{"compound": "Th2SbTe", "space_group": "R-3m", "method": "r2SCAN", "volume of the unit cell (hexagonal axes, Z = 3) [Å³]": 384.2}
{"compound": "RbAlW2O8 (rubidium aluminium tungstate)", "space_group": "P2", "method": "r2SCAN", "unit-cell volume (Z = 1) [Å³]": 193.0, "volume per atom [Å³]": 16.08}
{"compound": "Mn2CoNi", "space_group": "Fm-3m", "method": "r2SCAN", "volume of the conventional unit cell (16 atoms) [Å³]": 191.5}
{"compound": "Ni5Co6", "space_group": "C2/m", "method": "PBEsol", "conventional cell volume (22 atoms) [Å³]": 228.6}
{"compound": "Rh8Al", "space_group": "I4/mmm", "method": "PBEsol", "unit cell volume (Z = 2) [Å³]": 243.7, "volume per atom [Å³]": 13.54}
{"compound": "Sn2VSe5Te", "space_group": "P3m1", "method": "rev-vdW-DF2", "cell volume V [Å³]": 225.0, "number of formula units Z": 1}
{"compound": "GaSH", "space_group": "P-6m2", "method": "LDA", "cell volume V (Z = 1) [Å³]": 34.55}
{"compound": "Ti2Se3Te", "space_group": "P-3m1", "method": "PBE+D3(BJ)", "cell volume V [Å³]": 258.5, "number of formula units Z": 2, "volume per atom [Å³]": 21.54}
{"compound": "PbSnHf2O6", "space_group": "P4/mmm", "method": "PBE", "unit cell volume (10 atoms) [Å³]": 140.7}
{"compound": "ZrTiSi4", "space_group": "P2/c", "method": "PET-MAD-S 1.6 (machine-learned potential)", "unit cell volume [Å³]": 183.7, "number of formula units Z": 2}
{"compound": "Sn2Ge3C", "space_group": "Cm", "method": "PET-OMAD-S (machine-learned potential)", "unit cell volume [Å³]": 261.9, "number of formula units Z": 2}
{"compound": "ScTiTc2", "space_group": "Fm-3m", "method": "PBEsol", "volume of the unit cell (Z = 4) [Å³]": 244.8, "volume per atom [Å³]": 15.30}